Formula	Symmetry	Theory	Result
Rh₃NiY₂As₄	P-4m2, No. 115	r²SCAN	As 4s PDOS per atom integrated over occupied states 1.6; occupied As 4s band center relative to the Fermi level -12.13 eV; As 4p PDOS per atom integrated over occupied states 3.6; occupied As 4p band center relative to the Fermi level -4.53 eV
CuMn₃Ti₄	P4/mmm, No. 123	r²SCAN	spontaneous magnetization 0.20 T; P(EF) -31 %
chalcopyrite-type LiPN₂	-	r2SCAN shifted to the HSE06 gap	photon energy hν at the 1 per micron onset of direct absorption 6.24 eV; calculated absorption onset energy minus bandgap 1.10 eV; photon energy hν at the 10 per micron onset of direct absorption 6.80 eV; absorption coefficient at 589 nm from direct transitions 0.00 per μm; ideal PCE at 0.5 μm absorber thickness (direct transitions only) 0.0 %
PdRhZr₆	R-3, No. 148	r²SCAN	lightness (L*) 85; a* value -3; color parameter b* 5; CIE 1976 a,b chroma 6